Sn4Ga2In5 (space group No. 10) by r²SCAN => occupation n_4p per Ga atom 1.8, centre of gravity of the occupied Ga 4p states with respect to the Fermi energy -4.14 eV, occupation n_5s per Sn atom 1.6, centre of gravity of the occupied Sn 5s states with respect to the Fermi energy -6.41 eV, occupation n_5p per Sn atom 2.2, centre of gravity of the occupied Sn 5p states with respect to the Fermi energy -3.33 eV
Zn4AgCa5 (space group No. 123) by r²SCAN => occupation n_4d per Ag atom 9.9, centre of gravity of the occupied Ag 4d states with respect to the Fermi energy -5.04 eV, occupation n_3d per Zn atom 10, centre of gravity of the occupied Zn 3d states with respect to the Fermi energy -7.16 eV
CsK2In3Cl6 (space group C2/m) by r2SCAN+rVV10 => occupation n_5p per In atom 0.8, occupation n_3p per Cl atom 5.6, DOS-weighted average of E − E_VBM over occupied Cl 3p states -2.73 eV
RhW2B2 (space group No. 71) by r²SCAN => occupation n_5d per W atom 4.9, centre of gravity of the occupied W 5d states with respect to the Fermi energy -3.68 eV, occupation n_4d per Rh atom 8.1, centre of gravity of the occupied Rh 4d states with respect to the Fermi energy -4.07 eV, occupation n_2p per B atom 2.6, centre of gravity of the occupied B 2p states with respect to the Fermi energy -5.35 eV
In5Co2La4 (space group No. 10) by r²SCAN => occupation n_5d per La atom 2.3, centre of gravity of the occupied La 5d states with respect to the Fermi energy -1.89 eV, occupation n_4f per La atom 0.2, centre of gravity of the occupied La 4f states with respect to the Fermi energy -1.16 eV, occupation n_3d per Co atom 7.8, centre of gravity of the occupied Co 3d states with respect to the Fermi energy -1.94 eV
Sr2AgZn4In3 (space group P-4m2) by r²SCAN => occupation n_4d per Ag atom 9.9, centre of gravity of the occupied Ag 4d states with respect to the Fermi energy -4.94 eV, occupation n_3d per Zn atom 10, centre of gravity of the occupied Zn 3d states with respect to the Fermi energy -7.47 eV, occupation n_5s per In atom 1.6, centre of gravity of the occupied In 5s states with respect to the Fermi energy -5.65 eV
GaIrNiBa (space group No. 160) by r²SCAN => occupation n_5p per Ba atom 6.0, centre of gravity of the occupied Ba 5p states with respect to the Fermi energy -13.93 eV, occupation n_3d per Ni atom 8.9, centre of gravity of the occupied Ni 3d states with respect to the Fermi energy -1.86 eV, occupation n_5d per Ir atom 8.2, centre of gravity of the occupied Ir 5d states with respect to the Fermi energy -2.73 eV
AlIrLa (space group No. 57) by r²SCAN => occupation n_5d per La atom 2.2, centre of gravity of the occupied La 5d states with respect to the Fermi energy -2.51 eV, occupation n_4f per La atom 0.2, centre of gravity of the occupied La 4f states with respect to the Fermi energy -1.94 eV, occupation n_5d per Ir atom 8.1, centre of gravity of the occupied Ir 5d states with respect to the Fermi energy -2.69 eV